With PBEsol+DMFT, we obtain for the (100) surface of CoAg3Cu2 (C2/m) (12.3 Å film) a maximum long-time d-shell magnetic moment in the paramagnetic phase of 1.639 Bohr magnetons and an instantaneous d-shell moment (maximum over sites) of 1.846 Bohr magnetons. Calculations on O6Sn2W (P42/mnm, #136) with HLE17 yield a N(E) within ~0.4 eV of E_F of 0.284 states/eV per atom. Calculations on Ba4BiP3O10 (P1) with DFT-PBEsol (remark: doubtful) yield a cell parameter a of 5.955 Å. With r²SCAN + SOC, we obtain for electrons in As2GeO7 (P-1, #2) a 300 K Seebeck coefficient when doped to 1e+18 carriers per cubic centimeter of -390 μV K⁻¹, a 300 K Seebeck coefficient when doped to 1e+19 carriers per cubic centimeter of -201 μV K⁻¹ and a 300 K Seebeck coefficient when doped to 1e+20 carriers per cubic centimeter of -62 μV K⁻¹. Calculations on a sheet of GeAs2Te4 (R-3m) (2 layers) with DFT (LDA) yield an energy of cleavage of 0.30 J/m^2. With r²SCAN+U, we obtain for CrF4Sn (I41md, #109) a Curie point temperature of 33 K, a MFA critical temperature T_c of 52 K, a paramagnetic Curie temperature θ_p of 52 K, a magnon bandwidth W of 13 meV, a D_sw of 17 meV Å² and an exchange stiffness constant of 0.29 pJ/m. Calculations on non-crystalline 92.5SiO2-4.8Al2O3-2.7P2O5 (mol%) with r²SCAN+rVV10 (remark: a learned potential made the glass) yield a density ρ of 2.251 g/cm³, an elastic modulus (E) of 66.539 GPa, a cation coordination number (mean) of 3.995, a mean nearest-neighbour bond distance of 1.626 Å and a ΔE_f of -2.943 eV per atom. With hybrid DFT (HSE06), we obtain for maricite NaNiO4P a theoretical energy gap of 5.03 eV. With PET-OMat-S (machine-learned potential), we obtain for Mo8TaTi3 (Immm, #71) a volume per atom of 16.0 Å³ per atom. With hybrid DFT (HSE06), we obtain for an As dopant on a Zr site (As_Zr) in non-crystalline Zr33.33O66.67 (⟨…⟩ over sites) (remark: this method failed its lab check; a learned potential made the glass) a transition level ε(+1/0) measured from the VBM of 3.41 eV, a transition level ε(+1/0) measured down from the CBM of 1.80 eV, a transition level ε(0/−1) measured from the VBM of 1.97 eV, a transition level ε(0/−1) measured down from the CBM of 3.24 eV, a transition level ε(+1/−1) measured from the VBM of 2.69 eV and a transition level ε(+1/−1) measured down from the CBM of 2.52 eV. With DFT (r2SCAN), we obtain for BCoRh2Y (P4/mmm, #123) a V_zz(Rh) of -5.97 ×10²¹ V/m², an EFG asymmetry parameter η at the Rh site of 0.08, a V_zz(B) of -0.04 ×10²¹ V/m², an EFG asymmetry parameter η at the B site of 0.00, a B NQCC (absolute value) of 0.041 MHz and a B NQR frequency ν_NQR (highest line) of 0.020 MHz. Calculations on AlS5Sr2Ti (Cmc21, #36) with DFT (r2SCAN) yield an electron effective mass along a of 7.7 mₑ. Calculations on Ca2LaNbO6 (C2/m, #12) with DFT-PBEsol yield a softest optical mode frequency at q = 0 (negative if unstable) of -55.40 cm⁻¹, an average high-frequency dielectric constant of 4.750 and a n_avg (long-wavelength limit, mean over directions) of 2.179. With DFT (r2SCAN), we obtain for the Ge 3d core level of BaGeNi (Pnma, #62) (reference: germanium, in space group 227) a XPS binding energy referenced to E_F of 28.01 eV, a ΔBE of -1.35 eV, an initial-state contribution to the binding energy shift of -0.93 eV and a final-state relaxation component of ΔBE of -0.42 eV. With r²SCAN + SOC, we obtain for Cd2NaSb3Sr2 (Pnma, #62) a spin splitting of the valence band of 0.00 meV, a valence-band spin-splitting constant of 0.00 eV Å, a conduction-band spin splitting Δ_c of 0.00 meV and a coefficient α of the linear-in-k spin splitting in the conduction band of 0.00 eV Å. Calculations on a Sb dopant on a vanadium site (Sb_V) (next to 1 S and 5 Se) in Mo2S5Se3V2 (Pm, #6) (substituted fraction x = 1/4) with DFT (LDA) (remark: doubtful) yield a net magnetic moment of the simulation cell (spin only) of 0.005 Bohr magnetons. Calculations on La3RuPt2Sn3 (P-62m) with DFT (r2SCAN) yield an average interband contribution to Im(ε) in the 800–2500 nm range of 20. Calculations on F6NO2Pt (Cmmm, #65) with DFT (LDA) yield a magnetization M of 0.07 μB/atom. Measurements on Kr (solid) at ambient pressure find a band gap of 11.6 eV (between occupied and unoccupied single-particle bands). With HSE06+D3, we obtain for Kr (Pm-3n) (at 1.5 GPa) a theoretical energy gap of 8.43 eV. Calculations on electrons in Nb2O7Sn2 (C2/m, #12) with r²SCAN + SOC yield a highest power factor normalised by the relaxation time at 300 K of 17 ×10¹⁰ W/(m K² s), a highest power factor normalised by the relaxation time at 600 K of 37 ×10¹⁰ W/(m K² s) and a highest power factor normalised by the relaxation time at 900 K of 43 ×10¹⁰ W/(m K² s). Calculations on F5NaPt (C2/c, #15) with DFT (r2SCAN) yield a ΔE(VB1–VB2) of 0.00 eV. Calculations on GaPSbSr2 (P21/m, #11) with r²SCAN+rVV10 yield a V_zz(Ga) of -5.96 ×10²¹ V/m², an EFG asymmetry parameter η at the Ga site of 0.04, a Ga NQCC (absolute value) of 24.6 MHz, a Ga NQR frequency ν_NQR (highest line) of 12.3 MHz, a V_zz(Sb) of -15.7 ×10²¹ V/m² and an EFG asymmetry parameter η at the Sb site of 0.88. Calculations on TeTi (Pnma, #62) with LDA+SOC yield a N(E) within ~0.4 eV of E_F of 0.755 states/eV per atom. With MACE-MPA-0 (machine-learned potential), we obtain for Ba2CuGe6Ir (Amm2, #38) a volume per atom of 22.0 Å³ per atom.